Simulation summary

K2C3O5N4 [P21/c]; r2SCAN; hole effective mass at 3 degrees from the crystallographic a direction: 1.6 m0; m*h,b: 23 m0; hole effective mass at 3° from the c* axis: 34 m0
monoclinic Ti2ZrPb3O9 [Cm]; r2SCAN shifted to the HSE06 gap; refractive index n for 589 nm light polarised nearly normal to the b–c plane: 2.42; refractive index nb at 589 nm: 2.44; n at 589 nm along the indicatrix axis 7° from the crystallographic c axis: 2.45
triclinic C26H28N4O10 [P-1]; HSE06; calculated energy band gap: 2.61 eV
CsH2N [P21/m]; r2SCAN; minimum optical phonon frequency ω_min at the Γ point (imaginary modes negative): 34.99 1/cm; average high-frequency dielectric constant: 2.744; directionally averaged long-wavelength refractive index: 1.656
tetragonal GaHg2CuS4 [I-4], Li substitutional on Hg (LiHg), growth environment most conducive to this defect, lattice site 2c (0, 0.5, 0.25); r2SCAN with HSE06 band edges; defect formation energy at the valence band maximum (q = +1): 1.32 eV; defect formation energy at the valence band maximum (q = 0): 0.71 eV; defect formation energy at the valence band maximum (q = -1): 0.74 eV
cubic Zn4Se3S [P-43m], H at an interstitial site (H_i); r2SCAN with HSE06 band edges; E(-1/+1) - E_VBM: 1.80 eV; E_CBM - E(-1/+1): 0.78 eV
orthorhombic Sn5Rh3Y2 [Cmc21]; r2SCAN; imaginary part of the interband dielectric function at 0.5 eV: 59; imaginary part of the interband dielectric function at 0.75 eV: 36; imaginary part of the interband dielectric function at 1 eV: 22; imaginary part of the interband dielectric function at 1.25 eV: 16; imaginary part of the interband dielectric function at 1.5 eV: 17; imaginary part of the interband dielectric function at 2 eV: 20
rhombohedral Hg2KRbBr6 [R3]; HSE06; calculated Eg^dir: 0.76 eV; calculated Eg^SOC: 0.70 eV; calculated direct gap Eg,dir with spin-orbit coupling included: 0.70 eV